Calculated properties

Within r2SCAN meta-GGA, STAS (Sr3Al3TaSi2O14) is found to have a largest Pockels coefficient of 0.71 pm/V, a largest n3r of 3.70 pm/V and a largest n3r over the permittivity along the field of 0.37 pm/V.
Ca6S5 (C2/m) was studied in r2SCAN+rVV10 shifted to the HSE06 gap, where its refractive index at long wavelengths equals 2.47, its electronic permittivity equals 6.09, its refractive index at 589 nm equals 2.37, its birefringence at long wavelengths equals 0.009, its birefringence at 589 nm equals 0.378 and its onset of direct absorption at 1 per μm equals 1.12 eV.
P-type carriers in BT2 (#5) was studied in r2SCAN + SOC, where its Seebeck coefficient at 600 K (doping 1e+18 per cm³) equals 711 μV/K, its Seebeck coefficient at 600 K (doping 1e+19 per cm³) equals 513 μV/K, its Seebeck coefficient at 600 K (doping 1e+20 per cm³) equals 314 μV/K and its Seebeck coefficient at 600 K (doping 1e+21 per cm³) equals 117 μV/K.
Within HSEsol, YMnIr2Al (#119) (remark: not the ground state) is found to have a calculated band gap of 0.00 eV.
Within r2SCAN meta-GGA, Zr3PdPt2ZnAl2 (#38) is found to have a states at the Fermi level of 0.51 per eV per atom.
Within r2SCAN meta-GGA, Pt3GeBi2 (#63) is found to have a mean Bader basin volume (Pt) of 21.2 Å³, a mean Bader basin volume (Ge) of 14.5 Å³ and a mean Bader basin volume (Bi) of 23.3 Å³.
MgAl2S4 (Fd-3m) was studied in r2SCAN meta-GGA, where its density equals 2.60 g/cm³, its energy above competing phases equals 19 meV/atom and its cohesive energy equals 4.34 eV/atom.
Al4Cr2O9 (#165) (temp. 300 K) was studied in r2SCAN+U, where its frequency below which heat is carried (50%) equals 119 cm-1 and its frequency below which heat is carried (90%) equals 257 cm-1.
YCl4 (C2/m) was studied in r2SCAN+rVV10, where its electron mass (at 5° from [10−1]) equals 1.1 m_e and its electron mass (at 5° from [101]) equals 8.0 m_e.
The (11-20) face of Al3O3(PO4) (#160) (AlO termination above O) was studied in r2SCAN meta-GGA, where its surface energy equals 2.35 J/m².
Within r2SCAN meta-GGA, CsSc2F7 (#65) is found to have a hole mass (along b) of 2.5 m_e, a hole mass (along a) of 3.6 m_e and a hole mass (along c) of 6.7 m_e.
Within r2SCAN+rVV10, Pm-3m TbHg(100) on top of I-4 ZnGa2S4(100) (remark: this method failed a lab check: work of separation) is found to have a work of separation of 2.76 J/m².
An Ag monovacancy (V_Ag) in Ag2In2Te3S (#5) was studied in DD-RSH-CAM, where its transition level above valence band (0/-1) equals 0.04 eV and its transition level below conduction band (0/-1) equals 1.28 eV.
TlGa3Al2P6 (#156) was studied in MACE-MPA-0 (machine-learned potential), where its lowest optical phonon at the zone centre (negative if imaginary) equals 34.91 cm⁻¹.
Within r2SCAN+U+rVV10, RbMnGeBr5 (C2/c) is found to have a nearest neighbours (Mn–Br) of 2.50 Å, a nearest neighbours (Ge–Br) of 2.70 Å and a nearest neighbours (Rb–Br) of 3.35 Å.
Mg incorporated on the Cu sublattice (Mg_Cu) in α-BaCu2Se2 (Wyckoff 4c, x = 0.06, y = 0.25, z = 0.89, in the chemical potential limit that most favors the defect) was studied in r2SCAN with HSE06 band edges (remark: further charges may be stable), where its formation energy with Fermi level at valence band top (charge +1) equals 0.62 eV and its formation energy with Fermi level at valence band top (charge 0) equals 2.29 eV.
Within Boltzmann equation in PET-OMat, on a structure that the potential relaxed and DFT didn't, CuMnVO4 (Cmcm) (temperature: 300) is found to have a mean width of the phonons, as a share of their frequency, at 300 K by the Boltzmann equation in a learned potential of 26.19 %.
Cs4RbK3Cl8 (#166) was studied in r2SCAN+rVV10 shifted to the HSE06 gap, where its refractive index at 589 nm (across c) equals 1.58 and its refractive index at 589 nm (along c) equals 1.59.
β-aluminium titanate (#63) (temp. 600 K) was studied in r2SCAN meta-GGA, where its frequency below which heat is carried (50%) equals 91 cm-1 and its frequency below which heat is carried (90%) equals 419 cm-1.
Hf6IrSn2 (#189) was studied in r2SCAN meta-GGA, where its permittivity at 633 nm (ε1) equals 2.3 and its permittivity at 633 nm (ε2) equals 20.
Within r2SCAN+rVV10, TlNpSe2F (#11) is found to have a mean Bader charge (Tl) of 0.68 e, a mean Bader charge (Np) of 2.07 e, a mean Bader charge (Se) of -1.01 e and a mean Bader charge (F) of -0.73 e.
Sr2PdSi3 (#191) was studied in r2SCAN meta-GGA, where its energy of formation equals -0.71 eV per atom.
Y3InN4 (#31) was studied in r2SCAN meta-GGA, where its density equals 6.08 g/cm³, its energy above competing phases equals 27 meV/atom, its cohesive energy equals 5.71 eV/atom and its states at Fermi level equals 0.00 per eV per atom.
Within r2SCAN meta-GGA, Ti3Nb2Mo (P21/m) is found to have a reflectance (450 nm) of 52 %, a reflectance (550 nm) of 52 %, a reflectance (633 nm) of 59 % and a reflectance (650 nm) of 60 %.
Within r2SCAN meta-GGA, SrCaFe2As2F2 (P4mm) (at 300 K) is found to have a lattice thermal conductivity (a) of 6.5 W/(m K), a lattice thermal conductivity (b) of 6.5 W/(m K) and a lattice thermal conductivity (c) of 3.8 W/(m K).
NbVFe (#38) was studied in r2SCAN meta-GGA, where its elastic constant (C11) equals 300 GPa, its elastic constant (C12) equals 116 GPa, its elastic constant (C13) equals 116 GPa, its elastic constant (C22) equals 294 GPa, its elastic constant (C23) equals 123 GPa and its elastic constant (C33) equals 295 GPa.
Within HSE06 hybrid DFT, CaAgCrCl6 (#163) is found to have a calculated least direct gap of 3.25 eV.
ZnO (F-43m) was studied in AMSET without the carriers' screening of phonons (r2SCAN's bands fitted to HSE06's, with spin-orbit coupling), where its mobility of electrons at 900 K by AMSET equals 30 cm²/(V s), its peak power factor with electrons at 900 K by AMSET equals 3.5 μW/(cm K²), its Seebeck coefficient with 10¹⁹ electrons per cm³ at 900 K by AMSET equals -250 μV/K, its peak figure of merit with electrons at 900 K for an assumed lattice equals 0.25, its mobility of electrons at 900 K by AMSET along the second-best axis equals 30 cm²/(V s) and its rate at which polar phonons scatter electrons in the pure crystal at 900 K equals 201.1 per ps.
Within r2SCAN meta-GGA, Sr3Zn3Al2 (Cmcm) is found to have a bulk modulus of 36 GPa.
Within r2SCAN+rVV10 shifted to the HSE06 gap, C22H13BrO3 (#2) is found to have a calculated onset above band gap of 0.03 eV, an onset of direct absorption at 10 per μm of 2.62 eV, a direct absorption at 589 nm of 0.00 per μm and an efficiency of an ideal solar cell 0.5 μm thick by direct absorption of 12.6 %.
Ti2FePtSb2 (I-42d) (at 300 K) was studied in r2SCAN meta-GGA, where its lattice thermal conductivity equals 10 W/(m K), its isotopically pure lattice thermal conductivity equals 10 W/(m K), its lattice thermal conductivity in 100 nm grains equals 5.4 W/(m K), its lattice thermal diffusivity equals 4.8 mm²/s, its isochoric heat capacity equals 2.09 MJ/(m³ K) and its heat capacity weighted anharmonic linewidth percent of frequency equals 0.53.
Within r2SCAN meta-GGA, WMo2B2 (#59) is found to have a net moment of 0.00 μB per atom.